PbIBr [P3m1] by r2SCAN shifted to the HSE06 gap with spin–orbit coupling → refractive index at long wavelengths 2.43, electronic permittivity 5.89, refractive index at 589 nm 2.68, birefringence at long wavelengths 0.104, birefringence at 589 nm 0.180, onset of direct absorption at 1 per μm 2.47 eV
Ni₅Co [C2/m, monoclinic] by DFT-r2SCAN → states at the Fermi level 0.98 per eV per atom
TlFe₃S₂O₁₄H₆ [R3̄m, rhombohedral] by r2SCAN+U → elastic constant (C11) 137 GPa, elastic constant (C12) 39.9 GPa, elastic constant (C13) 22.2 GPa, elastic constant (C33) 56.2 GPa, elastic constant (C44) 28.3 GPa, elastic constant (C14) 2.2 GPa
Bi₂DyNa₃S₆ [C2/m, monoclinic] by DFT-r2SCAN (remark: 4f levels left out) → energy above hull 0.0 meV/atom, density 4.96 g/cm³, formation energy with spin-orbit coupling -1.250 eV/atom